Simulation summary

WCu2Al (space group #225)
functional: DFT-PBEsol
remark: doubtful; another spin order may be lower
total magnetic moment: 0.61 μB/formula unit

Cu4FeS4 (space group #121)
functional: DFT-r2SCAN
net magnetic moment per f.u.: 4.00 μB